cubic YB12 (100) deposited on cubic C (110), fit 2 / r²SCAN+rVV10 with HSE06 band edges (remark: this method failed a lab check: a barrier's change between two metals on one substrate) / electron barrier: 4.12 eV / hole barrier: 1.18 eV
PdH/AlN (0001) contact / r²SCAN with HSE06 band edges (remark: this method failed its lab check) / electron barrier: 2.99 eV / hole barrier: 2.62 eV
I4/mcm Ta2Ni(211) on P-6m2 GaSe(0001) / r²SCAN+rVV10 with HSE06 band edges (remark: this method failed a lab check: a barrier's change between two metals on one substrate) / electron barrier: 1.14 eV / hole barrier: 0.64 eV
3C-Ag (100) deposited on B1 CdO (100) / r²SCAN+rVV10 with HSE06 band edges (remark: this method failed a lab check: a barrier's change between two metals on one substrate) / electron barrier: -0.721 eV / hole barrier: 1.60 eV
Tm/CdSe (0001) contact / r²SCAN with HSE06 band edges (remark: this method failed a lab check: a barrier's change between two contacts on one III–V crystal; this method failed a lab check: a barrier's change between two nitrides or other such compounds on Si or Ge; 4f levels left out) / electron barrier: -0.55 eV / hole barrier: 1.97 eV
hexagonal Mg (10-11) deposited on trigonal Sm2O2Se (01-11) / r²SCAN+rVV10 with HSE06 band edges (remark: this method failed a lab check: a barrier's change between two metals on one substrate; 4f levels left out) / electron barrier: 0.672 eV / hole barrier: 2.30 eV
ZrTe2–ZrNCl monolayer interface / r²SCAN+rVV10 with HSE06 band edges (remark: this method failed a lab check: a barrier's change between two contacts, against spectra) / electron barrier: 0.416 eV / hole barrier: 2.47 eV
Ti2AlC on Si(111) / r²SCAN with HSE06 band edges (remark: this method failed a lab check: a barrier's change between two nitrides or other such compounds on Si or Ge) / electron barrier: 0.211 eV / hole barrier: 0.908 eV
a-Sc0.9Ti0.1O1.55/4H-SiC heterojunction / r²SCAN with hybrid band edges (remark: a learned potential made the glass; this method failed a lab check: barrier for electrons) / electron barrier: 0.515 eV
α-FeSi2/GaN (10-10) contact / r²SCAN with HSE06 band edges (remark: this method failed its lab check) / electron barrier: 0.57 eV / hole barrier: 2.58 eV
HfW2/AlGaN2 (10-10) contact / r²SCAN with HSE06 band edges (remark: this method failed its lab check) / electron barrier: 1.64 eV / hole barrier: 2.55 eV
delafossite PtCoO2 (0001) deposited on antifluorite K2Te (111) / r²SCAN+rVV10 with HSE06 band edges (remark: this method failed a lab check: a barrier's change between two metals on one substrate) / electron barrier: -0.137 eV / hole barrier: 2.92 eV